Simulation summary

| formula | symmetry | system | theory | remark | result | measured |
|---|---|---|---|---|---|---|
| tetragonal AgAl6 | I4/mmm | - | GGA-PBEsol | - | electronic density of states near the Fermi level (within about 0.4 eV) 0.334 states/eV per atom | - |
| orthorhombic Cu5Al | Cmmm | - | r²SCAN | - | bare Drude plasma energy 8.36 eV; unscreened plasma energy (minimum over polarisation directions) 7.98 eV; lowest plasmon energy ħω_pl 11.85 eV; quasi-static Q_LSPR (−ε1/ε2) at 633 nm 3.7; fraction of incident sunlight absorbed by an opaque specimen 19 %; luminous transmittance T_lum for a 10 nm thin film 51 % | - |
| SrNb2O6 | P-31m | -1.6% biaxial strain in the (0001) plane | vdW-DF2 | doubtful | hole effective mass (harmonic mean over directions) 3.663 mₑ | - |
| B1 zinc oxide | - | - | r²SCAN | - | crystal density 6.94 g cm⁻³; energy relative to competing phases 102 meV per atom; E_coh 3.66 eV per atom | density = 6.91 g/cm³ (rock salt); ZnO (P63mc): cohesive energy = 3.78 eV per atom |
| tetragonal FePt(100)/tetragonal HfO2(001) stack | - | - | r²SCAN+rVV10 | this method failed a lab check: work of separation | work of separation 1.55 J/m2 | - |
| orthorhombic Ti6TaRh5 | Immm | - | r²SCAN | - | E_f -0.70 eV per atom | - |
| Ni3Mo2O8(TeO3) | C2/m | - | r²SCAN+U | - | antiferromagnetic transition temperature 9.3 K; MFA critical temperature Tc 19 K; Curie–Weiss temperature 6.6 K; energy span of the magnon dispersion 7.9 meV; fastest spin-wave speed 1.1 km/s; lowest magnon velocity 0.23 km/s | - |
| Rb2BeH4 | Pnma | - | r²SCAN | - | average Bader charge of Rb 0.81 e; average Bader charge of Be 1.61 e; average Bader charge of H -0.81 e | - |
| monoclinic Tl2MgMnBr6 | P21/c | - | r²SCAN+U+rVV10 | - | Br 4p-band center vs. VBM (occupied states) -1.86 eV | - |
| aluminum nitride | - | V_N-Ge_Al associate | r²SCAN | - | (3+/2+) level relative to the valence band maximum -0.51 eV; (2+/+) level relative to the valence band maximum 2.35 eV; (+/0) level relative to the valence band maximum 2.89 eV; (0/2-) level relative to the valence band maximum 4.10 eV | - |
| monoclinic GdY15O24 | C2 | (110) surface plane, terminated by Y3O6 over Y, from the bulk band edges | HSE | - | valence band maximum below the vacuum level 5.77 eV | - |
| monoclinic K2SiSe3 | C2/m | - | r²SCAN+rVV10 | - | energy above the ground-state hull 0.0 meV per atom; E_coh 3.59 eV per atom; crystal density 3.15 g cm⁻³ | - |
| monoclinic KCrHfS4 | P2/m | - | r²SCAN | - | conduction-band effective mass 0.80 mₑ | - |
| triclinic Hf2TiSeS5 | P1 | - | HSE03 | doubtful | conduction-band effective mass 0.63 mₑ | - |
| trigonal SrZn2Sb2 | P-3m1 | - | G0W0 from r²SCAN | - | τe at 2 eV (G₀W₀) 31.2 fs; G0W0 electron inelastic mean free path at 2 eV 17.3 nm; G0W0 electron inelastic mean free path at 5 eV 3.0 nm; quasihole lifetime at 2 eV from one-shot GW 19.0 fs; inelastic scattering length of holes at 2 eV in the G0W0 approximation 9.3 nm | - |
| CH4AgClN2S | Pbca | - | r²SCAN+rVV10 | - | zz component of the Ag electric-field-gradient tensor in its principal axis system 6.57 ×10²¹ V/m²; electric field gradient asymmetry η at the silver nucleus 0.87; zz component of the C electric-field-gradient tensor in its principal axis system 2.93 ×10²¹ V/m²; electric field gradient asymmetry η at the carbon nucleus 0.06; zz component of the S electric-field-gradient tensor in its principal axis system 19.4 ×10²¹ V/m²; electric field gradient asymmetry η at the sulfur nucleus 0.03 | - |
| monoclinic Tl2Ti2O5 | C2/m | (001) surface plane | r²SCAN | - | surface energy γ 0.15 J/m2 | - |
| trigonal BaYAgF6 | P-31c | - | r²SCAN | - | zz component of the Y electric-field-gradient tensor in its principal axis system 1.61 ×10²¹ V/m²; electric field gradient asymmetry η at the yttrium nucleus 0.00; zz component of the F electric-field-gradient tensor in its principal axis system -2.24 ×10²¹ V/m²; electric field gradient asymmetry η at the fluorine nucleus 0.76 | - |
| tetragonal Ba8Zr3Sb4O24 | I4/mmm | - | r²SCAN | - | shear modulus of elasticity 86.0 GPa; Young's modulus (Y) 214 GPa; Poisson coefficient 0.24; crystal density 6.52 g cm⁻³; B 138 GPa; universal elastic anisotropy index 0.01 | - |
| tetragonal NbV2Mn3 | P4/mmm | - | r²SCAN | - | color coordinate L* 80; a* value 1; CIE 1976 b* coordinate 5; CIELAB chroma C* 5 | - |
| tetragonal Li2Sc2PdPtAl2 | P-4m2 | - | r²SCAN | - | Pd quadrupolar coupling constant CQ (absolute value) 20.9 MHz; maximum palladium nuclear quadrupole resonance (NQR) frequency 6.27 MHz; zz component of the Al electric-field-gradient tensor in its principal axis system 0.28 ×10²¹ V/m²; electric field gradient asymmetry η at the aluminum nucleus 0.80; Al quadrupolar coupling constant CQ (absolute value) 1.00 MHz; maximum aluminum nuclear quadrupole resonance (NQR) frequency 0.274 MHz | - |
| rhombohedral Hg4SrAs2 | R-3m | - | LAK | - | electronic density of states near the Fermi level (within about 0.4 eV) 0.312 states/eV per atom | - |
| orthorhombic La6Mg5Sb | Cmmm | - | r²SCAN | - | spectral width of the hyperbolic regime 0.00 eV; average imaginary part of the interband relative permittivity (800–2500 nm) 36 | - |
| glassy Si–Se (50 at.% Si and 50 at.% Se) | - | - | r²SCAN+rVV10 | a learned potential made the glass; this method failed its lab check; its conductivities tend to be low | thermal conductivity (Allen-Feldman, 300 K) 0.208 W/m·K; coefficient of thermal diffusivity at room temperature 0.159 mm²/s | - |
| Hf3TcRu2 | P4/mmm | - | r²SCAN | - | average Bader charge of Hf 1.50 e; average Bader charge of Tc -1.42 e; average Bader charge of Ru -1.54 e | - |
| tetragonal ZrTa2Mn3 | P4/mmm | - | r²SCAN | - | magnetization M 0.06 μ_B/atom | - |
| rhombohedral CaCrF6 | R-3 | - | r²SCAN+U | - | elastic constant C15 9.9 GPa | - |
| monoclinic Pd8CuAl2 | C2/m | - | r²SCAN | - | density of electronic states at εF 0.39 per eV per atom | - |
| orthorhombic Tb4GaSbS9 | Aea2 | - | r²SCAN | - | zz component of the Ga electric-field-gradient tensor in its principal axis system -1.89 ×10²¹ V/m²; electric field gradient asymmetry η at the gallium nucleus 0.57; Ga quadrupolar coupling constant CQ (absolute value) 7.83 MHz; maximum gallium nuclear quadrupole resonance (NQR) frequency 4.12 MHz; zz component of the Sb electric-field-gradient tensor in its principal axis system -25.6 ×10²¹ V/m²; electric field gradient asymmetry η at the antimony nucleus 0.65 | - |
| bixbyite indium oxide | - | Sn_In-Si_In associate | PBE0 | - | E_bind for (Si_In-Sn_In)•• from Si_In• + Sn_In• (energy released on pairing) -0.25 eV | - |
| NaAgGa2Te4 | I-4 | - | MACE-MPA-0 (machine-learned potential) | - | Hill shear modulus 9.21 GPa; isotropic Young's modulus in the Voigt–Reuss–Hill (VRH) scheme 24.93 GPa; frequency of the highest optical mode at Γ in the computed cell 185.6 1/cm; Poisson's ratio (Voigt–Reuss–Hill average) 0.353; longitudinal wave speed cL in a polycrystal 2.900 km/s; polycrystalline transverse sound velocity 1.382 km/s | - |
| cubic Ge(110)/tetragonal AgInS2(110) stack | - | - | r²SCAN+rVV10 | - | work of separation 1.57 J/m2; smallest atom-to-atom distance between the two slabs 2.32 angstrom; potential step due to the interface dipole -0.20 eV | - |